Calculated properties

DFT-r2SCAN predicts that tetragonal K2PtBr5 (#83) has a unit cell volume of 551.5 Å³ and a number of atoms in the cell of 16.